Simulation summary

Formula  Space group  Method  Result
K2NiF4-type K$_2$MnF$_4$  -  PBEsol  unit cell volume (Z = 2) 230.1 Å³
rhombohedral Sc$_2$CS  R$\bar{3}$m  r²SCAN  unit cell volume (hexagonal axes, Z = 3) 183.1 Å³
tetragonal TaAl  P4/mmm  PBE  unit cell volume 33.63 Å³; number of formula units Z 1
tetragonal HfZrN$_2$  P4/mmm  BLYP  cell volume 49.54 Å³; number of atoms in the cell 4
tetragonal YAu$_5$  P4/mmm  PET-OMAD-S (machine-learned potential)  cell volume 111.8 Å³; number of formula units Z 1
rutile GeO$_2$  P4$_2$/mnm  PBEsol  unit cell volume 56.55 Å³; number of atoms in the cell 6
orthorhombic MgZnSe$_2$  Pmc2$_1$  r²SCAN  volume of the conventional unit cell 196.0 Å³; number of atoms in the cell 8; volume per atom 24.50 Å³
FeB-type MnB  Pnma  HSE06  volume of the conventional unit cell 74.64 Å³; number of atoms in the cell 8
hexagonal Hf$_5$Al$_3$C  P6$_3$/mcm  r²SCAN+rVV10  volume of the conventional unit cell 321.7 Å³; number of formula units Z 2; volume per atom 17.87 Å³
Sm2NiSnO6  P4/mmm  PET-OMat-S (machine-learned potential)  unit cell volume (Z = 1) 126.5 Å³; volume per atom 12.65 Å³
tetragonal WNi$_3$Zn$_2$  P4/mmm  PBEsol  cell volume V 71.84 Å³; number of formula units Z 1; volume per atom 11.97 Å³
PtNi3  Cmmm  MACE-MPA-0 (machine-learned potential)  unit cell volume (8 atoms) 98.45 Å³